DFT results

r2SCAN meta-GGA gives rhombohedral Sc6WN8 [R-3m] a volume of the unit cell (hexagonal axes) of 1105 Å³ and a number of atoms in the cell of 90.
r2SCAN meta-GGA gives MgPt2Al [Fm-3m] a volume of the conventional unit cell of 237.1 Å³ and a number of atoms in the cell of 16.
r2SCAN meta-GGA predicts that rhombohedral CuW2O6 [R32] has a unit cell volume (hexagonal axes) of 311.6 Å³ and a number of atoms in the cell of 27.
HSEsol predicts that orthorhombic Cd2Mg3S3Se2 [Imm2] has a conventional cell volume of 490.2 Å³ and a number of formula units Z of 2.